{"compound": "Ca3Sb2", "space_group": "P-3m1, trigonal", "system": "temperature: 900, bands: hse06, carriers: holes, doping: 19", "method": "strained cells' levels (r2SCAN, without spin-orbit coupling)", "deformation potential constant for holes [eV]": 3.8}